Simulation summary

| Crystal | Space group | Functional | Remark | Calculated electronic band gap [eV] |
|---|---|---|---|---|
| TbBiBr6 | C2 | HSE06 | 4f levels left out | 4.39 |